1. orthorhombic Mn7As2P2 (space group Amm2): PET-OMat-S (machine-learned potential) volume of the conventional unit cell (22 atoms) 285.0 Å³
2. cubic Y3ScO6 (space group Ia-3): HSE06 volume of the conventional unit cell (Z = 8) 1126 Å³
3. tetragonal TaWMo (space group I4mm): PBEsol volume of the conventional unit cell (6 atoms) 96.64 Å³
4. monoclinic Ta5Co (space group P2/m): r2SCAN volume of the conventional unit cell (Z = 1) 101.0 Å³
5. rhombohedral CaPdAgZn (space group R3m): vdW-DF volume of the conventional unit cell (hexagonal axes) 264.9 Å³, number of formula units Z 3, volume per atom 22.07 Å³
6. F (space group Cmce): r²SCAN+D3(BJ) (remark: doubtful) volume of the conventional unit cell 102.7 Å³, number of atoms in the cell 8, volume per atom 12.83 Å³
7. In6SbAs5 (space group P3m1): MACE-MPA-0 (machine-learned potential) volume of the conventional unit cell (Z = 1) 369.4 Å³
8. tetragonal Nb7V (space group I4/mmm): r2SCAN volume of the conventional unit cell 281.8 Å³, number of atoms in the cell 16